First-principles data

| Compound | Space group | System | Method | Magnetic moment [μB per atom] |
|---|---|---|---|---|
| Cd2Zn3Se5 | I-4m2 | - | r2SCAN | 0.0 |
| cubic InTiAg2 | Fm-3m | - | r2SCAN | 0.0 |
| FeRh4CuAl2 | P4/mmm | - | r2SCAN | 0.6 |
| orthorhombic Rb5As2I2 | Cmce | - | r²SCAN+rVV10 | 0.1 |
| monoclinic Ni2Te3O8 | C2/c | - | r²SCAN+U | 0.0 |
| hexagonal Ir6BaB4 | P6/mmm | - | r2SCAN | 0.0 |
| YFeInGaN4 | Pmn21 | - | r2SCAN | 0.0 |
| orthorhombic Sn2IrEu | Cmcm | (001) slab, 3.7 Å thick film | r2SCAN | 1.8 |